Calculated properties

Cd1 Pb1 S1 Se1 [R3m, #160]; PBEsol; volume: 24.5 Å³ per atom
cesium hydride [P6_3/mmc, #194]; r2SCAN+rVV10; net moment: 0.00 μB per atom
As1 Ba1 Ge1 Mn2 [P4/mmm, #123]; PBE; net moment: 0.00 μB per atom
Ge1 O4 W1 [P2/c, #13]; r2SCAN+D4; calculated Kane energy of the transition across the least direct gap: 0.88 eV
La-Zn compound LaZn [Pm-3m, #221], -0.5% biaxial strain in the (110) plane; PBEsol; lowest optical phonon at the zone centre (negative if imaginary): 121.0 cm⁻¹
scandium iron silicide (ScFe2Si2) [I4/mmm, #139]; PBE; net moment: 0.00 μB per atom
Heusler Co2MnSi [Fm-3m]; PBE; calculated band gap: 0.00 eV [lab value: band gap = 0 eV (full-Heusler, metallic, no gap)]
Lu-Pt-Au-In compound Lu3Pt2AuIn3 [P-62m, #189], no spin; r2SCAN; volume: 21.0 Å³ per atom
lead zinc oxide (PbZn2O4) [Cmmm, #65]; r2SCAN; net moment: 0.00 μB per atom
Rb3TlF6 [P21/c]; r2SCAN; electronic permittivity: 2.13; lowest optical vibration at Γ: 29 cm⁻¹; highest vibration at Γ, with the longitudinal shift: 449 cm⁻¹
Fe1 Mn1 O5 P1 [C2/c, #15]; r2SCAN+U+rVV10; density: 4.05 g/cm³
Li-Ti-Ni-Ga compound LiTiNiGa [F-43m, #216]; HSE06; calculated least direct gap: 1.59 eV
potassium copper fluoride (KCu2F6) [I4_1/amd, #141]; r2SCAN; density: 3.63 g/cm³; energy above competing phases: 8 meV/atom; cohesive energy: 3.64 eV/atom; states at Fermi level: 0.14 per eV per atom
sodium europium tantalum oxide (Na2EuTa2O7) [I4/mmm, #139]; r2SCAN; density: 7.09 g/cm³; energy above competing phases: 13 meV/atom; cohesive energy: 6.29 eV/atom; states at Fermi level: 0.23 per eV per atom
GdCu3S3 [P-31m]; PBE; density: 5.86 g/cm³; energy above competing phases: -5 meV/atom; cohesive energy: 4.22 eV/atom [lab value: GdCu3S3 (monoclinic): density = 5.86 g/cm³ (pycnometric)]
lithium nickel iron fluoride (LiNiFeF6) [C2/m, #12]; PBE; energy of formation: -2.18 eV per atom